First-principles data

At the r2SCAN level, Mn$_{3}$Fe (space group I4/mmm, no. 139) shows a Mn 3d contribution to N(E$_{F}$) in states per eV per Mn atom of 0.38 and a Fe 3d contribution to N(E$_{F}$) in states per eV per Fe atom of 0.49.
According to HSE06+SOC, Hf$_{2}$Ni$_{2}$GaSb (space group I$\bar{4}$2d, no. 122) has an intrinsic thermopower at room temperature with a scattering rate proportional to the density of states of -526 μV K⁻¹, an intrinsic thermopower at 600 K with a scattering rate proportional to the density of states of -312 μV K⁻¹ and an intrinsic thermopower at 900 K with a scattering rate proportional to the density of states of -241 μV K⁻¹.
According to WC, double half-Heusler Ti$_{2}$Ni$_{2}$InSb has a V/N of 17.0 Å³/atom.
According to HSE06, a missing Zn atom (V$_\text{Zn}$) in ordered Cd$_{0.75}$Zn$_{0.25}$O (space group Pmn2$_{1}$, no. 31) (remark: further charges may be stable) has a (2+/0) level relative to the valence band maximum of 0.79 eV, a (2+/0) level's depth below the conduction band minimum of 0.52 eV, a (0/1-) level relative to the valence band maximum of 0.98 eV, a (0/1-) level's depth below the conduction band minimum of 0.33 eV, a (1-/2-) level relative to the valence band maximum of 1.19 eV and a (1-/2-) level's depth below the conduction band minimum of 0.12 eV.
According to r2SCAN+D3(BJ), InSb (space group P4/nmm, no. 129) (same cell size and shape as InBi) has a lowest q = 0 optical phonon frequency ν$_{opt}$ (minus sign if imaginary) of 43.48 cm-1.
At the r2SCAN+SOC level, Ba$_{2}$ZnBiP (space group P2$_{1}$/m, no. 11) (remark: The undoped crystal's own electrons and holes change the coefficient by 10 μV/K or more up to 10¹⁸ per cm³ at 600 K and up to 10¹⁹ at 900 K, and the second set's often at heavier doping and lower temperature too. Those values hang on the gap, and on giving electrons and holes the same relaxation time. r2SCAN usually makes a gap too narrow. HSE06 gives these bands a gap of 0.64 eV) shows an intrinsic thermopower at room temperature with a scattering rate proportional to the density of states of 704 μV K⁻¹, an intrinsic thermopower at 600 K with a scattering rate proportional to the density of states of 359 μV K⁻¹ and an intrinsic thermopower at 900 K with a scattering rate proportional to the density of states of 244 μV K⁻¹.
According to SevenNet-0+D3(BJ) (machine-learned potential), C$_{2}$H$_{6}$Cl$_{5}$TaS (space group Cmc2$_{1}$, no. 36) has a V/N of 17.3 Å³/atom.
At the r2SCAN+rVV10 level, CaIn$_{6}$Bi$_{2}$ (space group C2/m, no. 12) shows a plasma energy ħω_p of 4.82 eV, an rms band velocity at the Fermi level of 8.14 ×10⁵ m/s, a λ × ρ$_{0}$ of 18.4 ×10⁻¹⁶ Ω m², a lowest Drude plasma frequency of 4.43 eV, a ħω_p (max) of 5.17 eV and a resistivity–mean free path product along the best axis of 16.3 ×10⁻¹⁶ Ω m².
According to r2SCAN, Co$_{2}$NiAl$_{3}$ (space group P4/mmm, no. 123) has a R at λ = 450 nm of 40 %, a R at λ = 550 nm of 44 %, a R at λ = 633 nm of 46 % and a R at λ = 650 nm of 46 %.
At the r2SCAN+rVV10 level, C6H4N3NaO3S (space group P21/c) shows a S quadrupolar coupling magnitude of 2.74 MHz and a highest zero-field quadrupole resonance frequency of the S nuclei of 1.52 MHz.
At the r2SCAN level, ZnAl$_{2}$SeS$_{3}$ (space group P1, no. 1) (at T = 600 K) shows an a-axis κ$_{ph}$ within one 100 nm crystallite of 2.8 W m-1 K-1, a lattice thermal conductivity along the b axis within a single 100 nm grain of 2.9 W m-1 K-1 and an intragrain lattice thermal conductivity along c for a grain size of 100 nm of 3.2 W m-1 K-1.
According to r2SCAN, Mg$_{3}$PdIn (space group C2/m, no. 12) has an elastic stiffness constant C$_{46}$ of -3.3 GPa.
At the r2SCAN shifted to the HSE06 gap level, RbCuO (space group I4/mmm, no. 139) shows an ordinary-ray index of refraction at a wavelength of 589 nm of 1.99 and a real part of the refractive index for E ∥ c at 589 nm of 1.84.
According to r2SCAN, Ba$_{3}$NiON$_{2}$ (space group P4/mmm, no. 123) has a one-dimensional rms displacement of Ba atoms at 0 K of 0.039 Å, a one-dimensional rms displacement of Ni atoms at 0 K of 0.045 Å, a one-dimensional rms displacement of O atoms at 0 K of 0.076 Å and a one-dimensional rms displacement of N atoms at 0 K of 0.067 Å.
According to r2SCAN, Rh$_{5}$IrAl$_{6}$ (space group Cmmm, no. 65) has a volume-normalized absorption cross section of a small nanosphere in water (400–700 nm) of 17 μm²/μm³ and a volume-normalized absorption cross section of a small nanosphere in water (700–1350 nm) of 7.2 μm²/μm³.
At the r2SCAN level, Y$_{9}$Mg$_{4}$Ir (space group P6$_{3}$/mmc, no. 194) shows a Fermi-level DOS including spin-orbit effects of 0.71 per eV per atom and a cohesive energy including spin-orbit coupling of 3.82 eV per atom.
At the r2SCAN+rVV10 level, HgCdSe2 (space group Pmn21) shows an elastic stiffness constant C$_{11}$ of 72.1 GPa, an elastic stiffness constant C$_{12}$ of 47.5 GPa, an elastic stiffness constant C$_{13}$ of 40.2 GPa, an elastic stiffness constant C$_{22}$ of 70.5 GPa, an elastic stiffness constant C$_{23}$ of 39.5 GPa and an elastic stiffness constant C$_{33}$ of 83.4 GPa.
At the r2SCAN with HSE06 band edges level, Nb incorporated on the W sublattice (Nb$_\text{W}$) in scheelite-type BaWO$_{4}$ (space group I4$_{1}$/a, no. 88) (remark: further charges may be stable) shows a zero-phonon line for electron capture in charge state 0 of 4.44 eV, a d$_{FC}$ (electron capture, initial charge state 0) of 1.00 eV, a mean energy of the phonons coupled to electron capture by a center of charge 0 of 57 meV, a Huang–Rhys factor (lower bound) for electron capture in the 0 charge state of 17.7, a classical barrier height E$_{b}$ for radiationless electron capture at defect charge 0 of 2.94 eV and a luminescence band maximum for radiative capture of an electron by the defect with charge 0 of 3.43 eV.
According to r2SCAN, LiBaLuO$_{3}$ (space group Cmcm, no. 63) has an electric field gradient V$_{zz}$ at Li of -0.088 ×10²¹ V/m², a Li quadrupolar asymmetry parameter η$_{Q}$ of 0.28, a Li quadrupolar coupling magnitude of 0.086 MHz, a highest zero-field quadrupole resonance frequency of the Li nuclei of 0.043 MHz, an electric field gradient V$_{zz}$ at Ba of 10.3 ×10²¹ V/m² and a Ba quadrupolar asymmetry parameter η$_{Q}$ of 0.27.
According to r2SCAN, the (100) surface of Ba2Ir3O9 (space group I23) (ending in half a plane of Ba over half a plane of O, half a plane of O, half a plane of Ba and IrO2) has a mean in-plane tensile surface stress of 0.8 N/m.
At the r2SCAN level, ordered Hf$_{2.5}$Ti$_{2.5}$Si$_{3}$ (space group Amm2, no. 38) shows a ρλ product along the least favorable axis of 30.3 ×10⁻¹⁶ Ω m².
According to PBEsol, a thin film exposing the (001) face of Pd$_{2}$Au$_{4}$In$_{3}$ (roughly 8 angstroms thick, using the ordered phase's crystallographic axes, outermost indium atoms replaced by tin) has an average DOS within approximately ±0.2 eV of the Fermi level of 0.354 states/eV per atom.
According to r2SCAN, Sr$_{2}$PtCu$_{3}$ (space group Pmm2, no. 25) has a bulk modulus B$_{0}$ of 60 GPa.
At the LDA level, ScIn$_{2}$AlN$_{4}$ (space group Amm2, no. 38) (remark: doubtful: it includes the strain energy of another functional's geometry) shows an E$_{f}$ of -1.12 eV per atom.